First-principles data

According to HSE, MoBr₂Cl₂ in Immm has a calculated minimum direct energy gap of 0.84 eV.
At the r2SCAN+rVV10 level, a film of NaLuS₂(0001) (R3̄m) on GaAs(111)B (F4̄3m), lattice match 3 shows an ideal work of separation of 0.807 J m-2, a shortest interfacial contact distance of 2.29 Å and an interface dipole barrier of -2.69 eV.
At the GGA-PBEsol level, Cs₃Rb₂CuSb₂ in R3̄m shows a softest optical mode frequency at q = 0 (negative if unstable) of 32.47 cm^-1, a direction-averaged optical dielectric constant of 7.227 and a mean long-wavelength refractive index of 2.688.
At the r²SCAN level, Li2MgGa in P-43m shows a ρ_calc of 2.64 g cm⁻³, a formation energy ΔEcp relative to the most competing phases of -14 meV atom⁻¹, a cohesive energy per atom of 2.19 eV per atom and a N(EF) of 0.28 per eV per atom.
At the r²SCAN level, ScTiPd2 in Fm-3m shows an interband part of Im ε(ω) at a photon energy of 3 eV of 7.3 and an interband part of Im ε(ω) at a photon energy of 5 eV of 13.
At the r²SCAN level, Ca₃Mg₄ in I4/mmm shows a G-modulus of 18.3 GPa, an elastic modulus of 44.8 GPa, a Poisson coefficient of 0.23, a ρ_calc of 1.71 g cm⁻³, a bulk modulus B of 27.3 GPa and an elastic anisotropy index Aᵁ of 1.6.
At the r²SCAN level, CdIn2GeN4 in I-42m shows a G-modulus of 63 GPa and an elastic modulus of 166 GPa.
According to r²SCAN, SrPt₂SnSb in P2₁/m has a spectral width of the hyperbolic regime of 0.00 eV and an interband ε2 averaged over 800–2500 nm of 35.
According to rMS-RPBEl, PbHg₃Te₄ in Cm (remark: doubtful: it includes the strain energy of another functional's geometry) has a total energy with respect to the Amm2-ordered phase of 0.134 meV atom⁻¹.
According to LDA, ordered AlP₀.₅Sb₀.₅ in R3m (3 GPa) (remark: doubtful: the result may owe much to the strain of another method's geometry) has a calculated VBM–CBM gap of 0.4 eV.
At the r²SCAN level, Zr2Pt9Bi in P4/mmm shows a wavelength of the dip in reflectivity of 530 nm and a reflectivity at the bottom of the spectral dip of 55 %.
At the r²SCAN level, ordered Cs₀.₅K₁.₅AuBi in Pm shows a mean nearest-neighbour (NN) distance of potassium for a coordination number of 7 of 3.700 Å.
At the r²SCAN level, lanthanum lutetium oxide in R3̄ (300 K) shows a third-order force as a percentage of the second-order force for classical thermal displacements of 15, a four-phonon share of heat-carrying phonon scattering in per cent of 4 and a percentage of lattice thermal conductivity from wave-like tunnelling of 5.
At the r²SCAN level, the (110) surface of GaNb3O9 in Pmc21 (ending in 2 O over Ga and O, from the bulk band edges) shows a surface electron affinity χ of 4.7 eV.
At the r²SCAN level, HgCrNpO6 in C2/c shows an energy above the hull (EAH) of 76 meV atom⁻¹, a cohesive energy per atom of 4.89 eV per atom, a ρ_calc of 7.88 g cm⁻³ and a heat of formation with spin-orbit effects included of -2.103 eV per atom.
At the HSE level, Cs₂KTlO₃ in C2/m shows a calculated minimum direct energy gap of 3.05 eV, a calculated band gap in the presence of spin-orbit coupling of 3.00 eV and a calculated direct band gap with SOC of 3.05 eV.
According to r2SCAN+rVV10, Ba2YUS6 in P21/c has a number of electrons in occupied 5p states per Ba atom of 6.0, a barium 5p band centre (filled states only, valence band top at zero) of -12.17 eV, a number of electrons in occupied 4d states per Y atom of 1.8, a number of electrons in occupied 6d states per U atom of 2.7, a number of electrons in occupied 5f states per U atom of 2.8 and a uranium 5f band centre (filled states only, valence band top at zero) of -0.93 eV.
According to r2SCAN+U, yttrium iron borate in P3₁21 has a ΔE to next VB (same spin) of 0.00 eV.
According to r2SCAN+D3(BJ), strontium astatide in P3̄m1 has an elastic constant C13 of 6.84 GPa, an elastic constant C33 of 15.63 GPa, an elastic constant C44 of 4.85 GPa and a VRH Poisson's ratio of 0.279.
At the mBEEF level, hexagonal zirconium monoxide in P6̄2m (5 GPa) shows a calculated VBM–CBM gap of 0.0 eV.
At the r²SCAN level, ZrTiInN in P3̄m1 shows an ε′(633 nm) of 0.76 and an imaginary part of the relative permittivity at 633 nm of 22.
According to r²SCAN, BaPt4CuSn2 in R-3m has a volume per atom of 21 Å3/atom.
According to r2SCAN+rVV10, MoRe₁₆OsAs₄₂ in Cm has a volume per atom of 17 Å3/atom.
At the GGA-PBEsol level, Zr₄CoPt in I422 shows a volume per atom of 19 Å3/atom.